DFT results

Task: estimate the GGA-PBEsol result for Fe8Co3Pt2Ni3 in Amm2.
Answer: volume of the unit cell 369.2 Å³ and number of atoms in the cell 32

Q: What does r2SCAN meta-GGA give for CuAl2PSe2 in I-4m2, No. 119?
A: The unit cell volume (12 atoms) is 254.4 Å³.

Q: What does MACE-MPA-0 (machine-learned potential) give for Ba3SrTaNbO9 in P3m1, No. 156?
A: The unit-cell volume (15 atoms) is 243.7 Å³.

Q: What does GGA-PBEsol give for YSc6InN8 in C2/m, No. 12?
A: The unit cell volume (32 atoms) is 377.2 Å³.